orthorhombic Al₃PNSb [Imm2] by PBE+D4 → cell volume 221.8 Å³, number of formula units Z 2
orthorhombic Y₃Pd₄Zn₄ [Immm] by DFT-r2SCAN → cell volume (Z = 2) 412.9 Å³, volume per atom 18.77 Å³
cubic In₂Sn [Fm-3m] by PET-OMat-S (machine-learned potential) → cell volume 385.6 Å³, number of formula units Z 4, volume per atom 32.13 Å³
orthorhombic WCrB [Pnma] by MACE-MPA-0 (machine-learned potential) → cell volume (Z = 4) 127.1 Å³, volume per atom 10.59 Å³